r²SCAN predicts that Hf₂ZrFeCu₂Al₃ (Amm2) has a quadrupole coupling size (Cu) of 25.1 MHz and a highest NQR line (Cu) of 12.7 MHz.
r2SCAN with spin–orbit coupling gives CB electrons in Na₈CeSi₆O₁₈ (R-3m) (remark: The undoped crystal's own electrons and holes change the coefficient by 10 μV/K or more up to 10¹⁸ per cm³ at 900 K, and the second set's often at heavier doping and lower temperature too. Those values hang on the gap, and on giving electrons and holes the same relaxation time. r2SCAN usually makes a gap too narrow. HSE06 gives these bands a gap of 3.84 eV; The electrons are so heavy that they may hop rather than move in bands, which the calculation assumes) a Seebeck coefficient at 300 K (doping 1e+18 per cm³) of -728 μV/K, a Seebeck coefficient at 300 K (doping 1e+19 per cm³) of -530 μV/K, a Seebeck coefficient at 300 K (doping 1e+20 per cm³) of -330 μV/K and a Seebeck coefficient at 300 K (doping 1e+21 per cm³) of -113 μV/K.
MS-B86bl predicts that CoNi₂Zn (P4/mmm) has a magnetic moment of 0.7 μB per atom.
GGA-PBEsol gives Sc2TiInO6 (R3) (at 6 GPa) a density of states within about 0.2 eV of the Fermi level of 0.406 states/eV per atom, a spin polarisation near the Fermi level of 76.15 % and a largest spin moment on one atom of 0.650 μB.
r²SCAN predicts that LaRhI (P-3m1) has a volume of 33 Å³ per atom.
r2SCAN+U gives Ba₂Fe(BO₃)₂ (P-1) (remark: without LO-TO splitting) a highest zone-center phonon of 1234 cm⁻¹.
r²SCAN predicts that cesium fluorosulfonate (CsSO₃F) (P2₁/c) has an isochoric specific heat at 298 K of 0.459 J/(g K).
r²SCAN predicts that Hf4AuZn3 (Pmm2) has a unscreened plasma energy of free electrons of 3.87 eV, a least unscreened plasma energy over polarisations of 2.15 eV, a lowest plasmon of 15.02 eV, a plasmonic quality −ε1/ε2 at 633 nm of 0.21, a sunlight absorbed by an opaque piece of 44 % and a daylight through a 10 nm film of 36 %.
HSE06 with spin–orbit coupling gives holes in AgBi₂Se₃Cl (P2₁/m) a highest power factor over relaxation time (300 K) of 35 ×10¹⁰ W/(m K² s), a highest power factor over relaxation time (600 K) of 68 ×10¹⁰ W/(m K² s) and a highest power factor over relaxation time (900 K) of 91 ×10¹⁰ W/(m K² s).
r2SCAN+rVV10 predicts that Rb₄La₃PuSe₈ (R-3m) has an electron density of states mass of 8.6 m_e, an effective density of conduction states at 300 K of 6.3e+20 per cm³, a distance to the next conduction band of its spin of 0.00 eV, a distance to the conduction bottom of the other spin of 0.68 eV, a hole density of states mass of 12 m_e and an effective density of valence states at 300 K of 1.1e+21 per cm³.
r2SCAN with spin–orbit coupling predicts that TiTaMn (Imma) has an orbital moments (spins along c, Ta) of -0.024 μB, an orbital moments (spins along a, Ta) of -0.030 μB and an orbital moments (spins along a, Mn) of -0.022 μB.
r2SCAN+rVV10 predicts that Ba₄ZrSe₆ (R-3c) has a distance to the next valence band of 0.00 eV.